Co3CeB2 (P6/mmm) | r2SCANh | net magnetic moment 0.00 μB per atom
RhY4SeS2 (P2/m) | r2SCAN meta-GGA | theoretical band gap 0.00 eV
Y3NiGa3Ge2 (P-62m) | r2SCAN meta-GGA | unscreened plasma energy of free electrons 3.46 eV | least unscreened plasma energy over polarisations 3.41 eV | lowest plasmon 14.95 eV | sunlight absorbed by an opaque piece 47 % | daylight through a 10 nm film 20 % | width of hyperbolic range 0.00 eV
Ir5WTi3Ta3 (Cmm2), P = 2.5 GPa | HSE06 hybrid DFT | density of states within about 0.4 eV of the Fermi level 0.407 states/eV per atom
SnBa2S4 (P21/c) | r2SCAN meta-GGA | shear modulus 12 GPa | Young's modulus 33 GPa
Fr3AuPo (P63/m) | r2SCAN+rVV10 | states at the Fermi level 0.15 per eV per atom
C16H12ClFN2 (P-1) | r2SCAN+rVV10 | volume 10.1 Å³ per atom
InAg2 (I4/mmm) | r2SCAN meta-GGA | unscreened plasma energy of free electrons 8.34 eV | least unscreened plasma energy over polarisations 7.87 eV | lowest plasmon 9.35 eV | plasmonic quality −ε1/ε2 at 633 nm 1.1 | sunlight absorbed by an opaque piece 21 % | daylight through a 10 nm film 27 %